Calculated properties

Formula; Space group; Functional; Remark; Result
rhombohedral Al2B2P3Sb; R3m; r²SCAN; -; "unit cell volume (hexagonal axes) 426.2 Å³; number of formula units Z 3"
cubic Cs2NaFeBr6; Fm-3m; GGA-PBEsol; not the ground state; "unit cell volume 1267 Å³; number of formula units Z 4"
tetragonal NiIr; I41/amd; r²SCAN; -; "unit cell volume 99.04 Å³; number of formula units Z 4"
tetragonal La2Pt4GeSb3; P-4m2; r²SCAN; -; unit cell volume (10 atoms) 220.9 Å³
rhombohedral CH3NH3SnI3; R3m; r²SCAN; -; unit cell volume (hexagonal axes, Z = 3) 765.7 Å³
monoclinic Rh2CoRu5Ni4; Cm; GGA-PBEsol; doubtful: it relaxed to a cell whose proportions differ from the given one's by over 8%; "unit cell volume 294.6 Å³; number of formula units Z 2"
ThTe2Cl2; C2/m; HSE; -; unit cell volume (Z = 4) 752.0 Å³
hexagonal TiSiC2; P63mc; AM05; -; "unit cell volume 92.27 Å³; number of atoms in the cell 8; volume per atom 11.53 Å³"
monoclinic MoSnS2Te2; C2; PET-OMat-S (machine-learned potential); -; "unit cell volume 461.1 Å³; number of formula units Z 2"
orthorhombic Ba2Y2O5; Ima2; GGA-PBEsol; -; "unit cell volume 651.1 Å³; number of atoms in the cell 36"
trigonal Na3ClF2; P-3m1; r²SCAN+rVV10; -; unit cell volume (6 atoms) 88.52 Å³
monoclinic Li2ZnB2O5; P21; HSE; -; "unit cell volume 159.4 Å³; number of formula units Z 2"
W4Rh; I4/m; SevenNet-l3i5 (machine-learned potential); -; "unit cell volume (Z = 2) 160.3 Å³; volume per atom 16.03 Å³"
MgB2C2; P-3m1; HSE; -; "unit cell volume 36.55 Å³; number of formula units Z 1"
B19 WIr; -; GGA-PBEsol; -; "unit cell volume 58.98 Å³; number of formula units Z 2"
rhombohedral Ga2Al2P3As; R3m; rev-vdW-DF2; -; "unit cell volume (hexagonal axes) 516.1 Å³; number of atoms in the cell 24; volume per atom 21.50 Å³"